DFT results

| Compound | Symmetry | Method | Result |
|---|---|---|---|
| δ′-Ti2N | I4_1/amd, no. 141 | SevenNet-0 (machine-learned potential) | unit cell volume (12 atoms) 152.6 Å³ |
| NpS | Fm-3m, no. 225 | LDA+U | cell volume 167.0 Å³; number of formula units Z 4 |